First-principles data

r2SCAN meta-GGA gives suolunite (Ca2Si2O5(OH)2·H2O) a total magnetic moment per formula unit of 0.00 μB.

DFT (PBEsol) gives Cr13CoIr2 in P4/mmm, No. 123 (remark: doubtful; another spin order may be lower) a net magnetic moment of 6.36 μB/formula unit.

r2SCAN meta-GGA gives Sc3Mg4Al in Im-3m a net magnetic moment per formula unit of 0.00 μB.

DFT (PBE) predicts that CoNi2Sn2S2 in C2/m, No. 12 has a total magnetic moment of 0.83 μB/formula unit.

DFT-LDA gives KNbSiO5 in P41, No. 76 a net moment per formula unit of 0.00 μB.

r²SCAN+U predicts that Cu8Fe2O5(PO4)4 in C2, No. 5 has a net magnetic moment of 0.00 μB/formula unit.

DFT (PBEsol) predicts that Sr3Ti2VN6 in Pmmn, No. 59 has a net magnetic moment of 0.00 μB per formula unit.

PBEsol+SOC gives Nd3FeSn in Pm-3m, No. 221 (remark: doubtful; another spin order may be lower) a magnetic moment of 9.44 μB/formula unit.

TM gives MnFePt2 in I-4m2 (remark: another spin order may be lower) a total magnetic moment per formula unit of 0.56 μB.

r2SCAN meta-GGA gives magnesium cobalt hydride (Mg2CoH5) in I4mm, No. 107 a net magnetic moment of 0.00 μB per formula unit.

HISS predicts that Fe2Pt3Al in Cmmm, No. 65 has a magnetic moment of 7.09 μB per formula unit.

DFT (PBEsol) predicts that ferric selenide (Fe2Se3) in R-3, No. 148 (remark: another spin order may be lower) has a net magnetic moment of 1.83 μB/formula unit.

DFT (PBEsol) predicts that Co7Pt3 in C2/m has a magnetic moment per formula unit of 13.11 μB.

vdW-DF predicts that TiTaO4 in Pmn21, No. 31 has a total spin moment per formula unit of 0.69 μB.

DFT (PBEsol) predicts that SrCoNO2 in P4/mmm, No. 123 has a magnetic moment of 0.39 μB per formula unit.

r²SCAN+U predicts that BeCr2O4 in Pnma has a magnetic moment of 0.00 μB per formula unit.

r²SCAN+rVV10 predicts that NbV3Se8 in P-6m2, No. 187 (remark: the magnetic order is undecided) has a magnetic moment of 1.88 μB per formula unit.

r2SCAN meta-GGA gives TiTa2Nb3Sn2 in C2, No. 5 a net magnetic moment of 0.00 μB per formula unit.

r2SCAN meta-GGA predicts that hexagonal vanadium disilicide has a net moment of 0.19 μB per formula unit.

r²SCAN+U gives Li2FeGeO4 in Pmn21, No. 31 a total magnetic moment of 0.00 μB/formula unit.

rVV10 gives monoclinic bismuth manganite in C2/c, No. 15 a magnetic moment per formula unit of 4.0 μB.

r²SCAN+rVV10 gives BaAl2SiTe6 in P1, No. 1 a magnetic moment of 0.00 μB/formula unit.

r2SCAN meta-GGA predicts that Co3Ni2Pt in Cmmm, No. 65 has a total magnetic moment of 7.64 μB per formula unit.

DFT-LDA predicts that Na3Ti2CoO6 in C2/m, No. 12 (remark: another spin order may be lower) has a total magnetic moment of 2.01 μB per formula unit.